Simulation summary

At the PET-OMat-S (machine-learned potential) level, magnesium cyanamide (space group No. 62) shows a total energy with respect to the P63/mmc structure of 35.00 meV/atom.